DFT results

We ran r²SCAN on CaPtSi (space group P213) and found that its D_calc is 6.85 g/cm³, its formation energy ΔEcp relative to the most competing phases is -46 meV per atom, its cohesive energy Ec is 5.22 eV/atom and its density of states at the Fermi level is 0.18 per eV per atom.
When BaTb₂NiO₅ (barium terbium nickel oxide) (space group Immm, orthorhombic) is calculated with r2SCAN+rVV10, the D_calc is 8.07 g/cm³ and the formation energy ΔEcp relative to the most competing phases is -3 meV per atom.
We ran r2SCAN+rVV10 on CsS₂Sb (space group Cm, monoclinic) and found that its D_calc is 4.53 g/cm³ and its cohesive energy Ec is 3.22 eV/atom.
We ran r2SCAN+rVV10 on Ac₂INO₅ (space group Pc, monoclinic) (NSP calculation) and found that its D_calc is 6.88 g/cm³ and its cohesive energy Ec is 5.42 eV/atom.
We ran r²SCAN on Tb2Pd7Au7 (space group P-42m) and found that its D_calc is 14.74 g/cm³, its formation energy ΔEcp relative to the most competing phases is 56 meV per atom and its density of states at the Fermi level is 0.45 per eV per atom.
When LiMgCuGe (lithium magnesium copper germanide) (space group F4̄3m, cubic) is calculated with GGA-PBE, the D_calc is 4.56 g/cm³, the formation energy ΔEcp relative to the most competing phases is 115 meV per atom, the cohesive energy Ec is 2.76 eV/atom and the density of states at the Fermi level is 0.12 per eV per atom.
We ran r²SCAN on Hf6NiSi2 (space group P-62m) and found that its D_calc is 11.81 g/cm³, its formation energy ΔEcp relative to the most competing phases is 68 meV per atom, its cohesive energy Ec is 6.37 eV/atom and its density of states at the Fermi level is 0.72 per eV per atom.
When intermetallic TaWTi₂ (space group Fm3̄m, cubic) is calculated with GGA-PBEsol, the D_calc is 11.86 g/cm³, the mean distance to the closest neighbouring atom is 2.757 angstrom, the a-axis length is 6.366 angstrom and the average Ti-site bond length (8 nearest neighbors) is 2.757 angstrom.
We ran r²SCAN on intermetallic TiNbFe₃Al (space group P6₃mc, hexagonal) and found that its D_calc is 6.80 g/cm³, its formation energy ΔEcp relative to the most competing phases is 12 meV per atom, its cohesive energy Ec is 5.03 eV/atom and its density of states at the Fermi level is 0.42 per eV per atom.
When K₂NaMoF₆ (potassium sodium molybdenum fluoride) (space group I4/m, tetragonal) is calculated with GGA-PBE, the D_calc is 3.22 g/cm³, the formation energy ΔEcp relative to the most competing phases is 0 meV per atom and the cohesive energy Ec is 4.24 eV/atom. As measured, K2NaMoF6 (elpasolite, Fm-3m) has a density of 3.2 g/cm³ (powder).
We ran r2SCAN+rVV10 on KAs2F7 (space group Fmm2) and found that its D_calc is 3.38 g/cm³, its formation energy ΔEcp relative to the most competing phases is 32 meV per atom and its cohesive energy Ec is 3.79 eV/atom.
We ran r2SCAN+rVV10 on LiMnScS₃ (lithium manganese scandium sulfide) (space group P6₃22, hexagonal) and found that its D_calc is 3.22 g/cm³, its formation energy ΔEcp relative to the most competing phases is 54 meV per atom and its cohesive energy Ec is 4.76 eV/atom.
We ran r²SCAN on Cs2Zn3N2S (space group C2/c) and found that its D_calc is 4.55 g/cm³, its formation energy ΔEcp relative to the most competing phases is 91 meV per atom and its cohesive energy Ec is 2.68 eV/atom.
When NaCl-type CsF is calculated with r2SCAN+rVV10, the D_calc is 4.78 g/cm³, the formation energy ΔEcp relative to the most competing phases is -358 meV per atom and the cohesive energy Ec is 3.74 eV/atom. Experiment gives it a density of 4.638 g/cm³ and a cohesive energy of 711 kJ/mol, or 3.68 eV per atom (heats of formation).
We ran r2SCAN+rVV10 on Sr₂Ni₅Si₃ (strontium nickel silicide) (space group R3̄m, rhombohedral) and found that its D_calc is 5.54 g/cm³, its formation energy ΔEcp relative to the most competing phases is 23 meV per atom, its cohesive energy Ec is 4.81 eV/atom and its density of states at the Fermi level is 0.50 per eV per atom.
When Y₂Cr₃O₁₂ (yttrium chromium oxide) (space group P4̄, tetragonal) (NSP calculation) is calculated with r2SCAN+U, the D_calc is 2.59 g/cm³.
When LiNb2N4 (space group Pmm2) is calculated with r²SCAN, the D_calc is 4.43 g/cm³, the cohesive energy Ec is 5.53 eV/atom and the density of states at the Fermi level is 0.145 per eV per atom.
We ran r²SCAN on I₄Na₄SeSr (space group I4̄, tetragonal) and found that its D_calc is 3.82 g/cm³, its formation energy ΔEcp relative to the most competing phases is 33 meV per atom and its cohesive energy Ec is 2.99 eV/atom.
We ran r2SCAN+rVV10 on delafossite AgLuO₂ and found that its D_calc is 8.48 g/cm³ and its cohesive energy Ec is 5.86 eV/atom.
When Sn (space group Pmma) is calculated with r²SCAN, the D_calc is 5.26 g/cm³, the cohesive energy Ec is 3.18 eV/atom and the density of states at the Fermi level is 0.017 per eV per atom. Experimentally, Sn (phase not stated) has a cohesive energy of 301 kJ/mol (atomization enthalpy at 0 K). Experimentally, Sn (white (β), I41/amd) has a density of 7.28 g/cm³ (298 K).
When FeB2 (space group P6/mmm) is calculated with r²SCAN, the D_calc is 5.28 g/cm³, the formation energy ΔEcp relative to the most competing phases is 161 meV per atom, the cohesive energy Ec is 5.70 eV/atom and the density of states at the Fermi level is 0.35 per eV per atom.
We ran rev-vdW-DF2 on ZrSnTe (zirconium tin telluride) (space group P4/nmm, tetragonal) and found that its D_calc is 7.68 g/cm³, its formation energy ΔEcp relative to the most competing phases is -52 meV per atom and its density of states at the Fermi level is 0.24 per eV per atom. Experimentally, ZrSnTe (P4/nmm) has a density of 7.826 g/cm³ (tetragonal, calculated from X-ray cell).
We ran r2SCAN+U+rVV10 on CrO₃ (chromium oxide) (space group Ama2, orthorhombic) and found that its D_calc is 3.02 g/cm³. Experimentally, it has a density of 2.8 g/cm³.
When Sr2FeTiO6 (space group Fm-3m) is calculated with r2SCAN+U, the D_calc is 5.31 g/cm³, the formation energy ΔEcp relative to the most competing phases is 36 meV per atom and the density of states at the Fermi level is 0.13 per eV per atom.